Pb2ZrTiO6 (Imm2) by PBEsol+U → unit cell volume 267.3 Å³, number of atoms in the cell 20
orthorhombic Mg₂O₄Pb (Imma) by DFT (r2SCAN) → unit cell volume 1341 Å³, number of atoms in the cell 112
monoclinic Cs₃I₅In₂ (C2/m) by DFT (r2SCAN) → unit cell volume 1035 Å³, number of formula units Z 2
CaPb2WO6 (C2/m) by DFT (r2SCAN) → unit cell volume 284.1 Å³, number of formula units Z 2
orthorhombic AlInO₂ (Pna2₁) by DFT (PBEsol) → unit cell volume 252.8 Å³, number of atoms in the cell 16
AuAg3 (I4/mmm) by EAM (force field) → unit cell volume (8 atoms) 134.5 Å³
fluorite-type PtSn₂ by rSCAN → unit cell volume (Z = 4) 272.1 Å³
L12 Pt₃Y by PET-MAD-S 1.6 (machine-learned potential) → unit cell volume 69.26 Å³, number of formula units Z 1, volume per atom 17.31 Å³
monoclinic Ca₂RuSi₂ (C2/m) by DFT (r2SCAN) → unit cell volume 415.3 Å³, number of formula units Z 4
orthorhombic Ca₂PdSn (Amm2) by DFT (r2SCAN) → unit cell volume (Z = 2) 221.8 Å³, volume per atom 27.72 Å³
trigonal MnNi₂O₃ (P3̄m1) by DFT (r2SCAN) → unit cell volume 57.12 Å³, number of atoms in the cell 6
rhombohedral C₃Si₅ (R3m) by DFT (r2SCAN) → unit cell volume (hexagonal axes) 297.6 Å³, number of formula units Z 3, volume per atom 12.40 Å³
monoclinic GeTe₄Th₄ (C2/m) by r2SCAN+rVV10 → unit cell volume 595.3 Å³, number of atoms in the cell 18, volume per atom 33.07 Å³
monoclinic O₈Ti₃Zr (Cm) by DFT (PBEsol) → unit cell volume 289.3 Å³, number of formula units Z 2
C13H17FO2 (C2) by r2SCAN+rVV10 → unit cell volume (Z = 4) 1162 Å³, volume per atom 8.800 Å³
rhombohedral Co₃Si₄V (R3) by DFT-LDA → unit cell volume (hexagonal axes) 265.6 Å³, number of atoms in the cell 24